Crystal	Space group	Theory	Remark	Result
ZrMoCo4	F-43m	r2SCAN+rVV10	doubtful: a missing or small moment may come from starting with too little spin, or none	ΔE_f 0.09 eV/atom
C10H18Cl3N2O5Tb	P-1	r2SCAN+rVV10	-	CBM effective mass 4.80 mₑ
C17H14BFN2O2	P21	r2SCAN+rVV10	-	C 2p orbital occupancy per atom 2.8; C 2p-band center vs. VBM (occupied states) -4.96 eV; H 1s orbital occupancy per atom 0.7; H 1s-band center vs. VBM (occupied states) -6.72 eV; B 2p orbital occupancy per atom 1.2; B 2p-band center vs. VBM (occupied states) -6.39 eV
(11-21) Ca3Mg6Ge2Si3 surface	P63/m	r²SCAN	may be polar	surface energy per unit area 0.99 J m-2